Experiment gives Ta2SrO6 (phase not stated) a static permittivity of 110. We ran DFT-HSE06 on alpha-Ta2SrO6 and found that its static dielectric constant is 49.0.

We ran DFT-HSE06 on the (10-10) Mo3V2Nb4 surface (space group P-3m1) (film 11.6 angstroms in thickness) and found that its density of states within about 0.2 eV of the Fermi level is 0.764 states/eV per atom.

We ran r2SCAN0 on Cs2W3O9(TeO3) (space group P63) and found that its calculated band gap is 5.12 eV.

When Si50Te30As20 glass is calculated with r2SCAN+rVV10 (remark: a learned potential made the glass), the harmonic heat capacity (100 K) is 0.199 J/(g K), the harmonic heat capacity (150 K) is 0.255 J/(g K), the harmonic heat capacity (200 K) is 0.291 J/(g K), the harmonic heat capacity (250 K) is 0.314 J/(g K), the harmonic heat capacity (300 K) is 0.329 J/(g K) and the harmonic heat capacity (400 K) is 0.345 J/(g K).

When CsIBr6 (space group R-3m) (on the lattice of CsICl6) is calculated with DFT-HSE06, the calculated band gap is 1.59 eV.

We ran DFT-r2SCAN on RuMnAs (space group Pnma) and found that its electrons per atom (filled shells, As 4p) is 3.7 and its band centre from the Fermi level (filled shells, As 4p) is -5.15 eV.

We ran DFT-HSE06 on In2Si2O5 (space group Pbcn) and found that its volume is 17.6 Å³/atom.

When Pd2Y5As (space group I4/mcm) is calculated with DFT-r2SCAN, the width of hyperbolic range is 0.00 eV and the mean interband ε2 from 800 to 2500 nm is 38.

We ran DFT-r2SCAN on AlNi3WMo2Ge2 (space group Pm) and found that its density is 9.990 g/cm³, its mean distance to the nearest neighbour is 2.418 Å, its lattice constant a is 6.117 Å, its lattice constant b is 3.710 Å, its lattice constant c is 6.121 Å and its β of the conventional cell is 120.0 °.

We ran DFT-r2SCAN on Fe4Pt5Ni (space group P4/mmm) (at 6 GPa) and found that its change in volume is -2.477 %.

When In2RhLi (space group Fm-3m) is calculated with DFT-r2SCAN, the bulk modulus is 104 GPa.

We ran DFT-r2SCAN on Al3Hf2 (space group P4/m) and found that its absorption of a small sphere in water (400 to 700 nm) is 13 μm²/μm³ and its absorption of a small sphere in water (700 to 1350 nm) is 5.1 μm²/μm³.

We ran PET-MAD-S 1.6+D3(BJ) (machine-learned potential) on Si2HCl5 (space group P21/c) (at 1.5 GPa) and found that its lowest optical phonon at the zone centre (negative if imaginary) is 27.84 cm⁻¹.

When CeLaSiCl2 (space group P3m1) is calculated with r2SCAN+rVV10, the electron density of states mass is 1.0 m_e, the effective density of conduction states at 300 K is 2.6e+19 per cm³, the distance to the next conduction band of its spin is 0.00 eV, the hole density of states mass is 21 m_e, the effective density of valence states at 300 K is 2.3e+21 per cm³ and the distance to the next valence band of its spin is 0.30 eV.

When O3-type VNaS2 is calculated with r2SCAN+U and HSE06, the strongest infrared line is 263 cm-1, the strongest infrared line's intensity is 736 km/mol, the total infrared intensity is 1662 km/mol and the highest polar longitudinal frequency is 381 cm-1.

We ran r2SCAN with HSE06 band edges on N on O's site in KNa2P3O9 (space group P-1) (site 2i at 0.15 0.87 0.35, in the growth that favours it most) and found that its formation energy with Fermi level at valence band top (charge 0) is 1.99 eV and its formation energy with Fermi level at valence band top (charge -1) is 4.57 eV.